DFT results

When Lu4S4TeSe in C2/m is calculated with GGA-PBEsol, the volume is 26.0 Å3/atom. We ran r²SCAN on hexagonal Ti₅Si₃C in P6₃/mcm and found that its stiffness matrix element C11 is 337 GPa, its stiffness matrix element C12 is 83.0 GPa, its stiffness matrix element C13 is 89.3 GPa, its stiffness matrix element C33 is 259 GPa and its stiffness matrix element C44 is 124 GPa. When tetragonal Sc₂NiRh in P4/mmm is calculated with r²SCAN, the principal EFG component Vzz at the Sc site is -0.33 ×10²¹ V/m², the EFG asymmetry (Sc) is 0.00, the magnitude of CQ(Sc) is 1.75 MHz, the highest pure quadrupole resonance frequency of scandium is 0.375 MHz, the principal EFG component Vzz at the Ni site is 0.40 ×10²¹ V/m² and the EFG asymmetry (Ni) is 0.00. We ran r²SCAN on orthorhombic Mg₃MoN₄ in Pmn2₁ and found that its shear modulus G is 59.5 GPa, its E-modulus is 154 GPa, its Poisson's ratio is 0.30, its calculated density is 3.65 g/cc, its bulk modulus (K) is 126 GPa and its universal anisotropy factor AU is 0.22.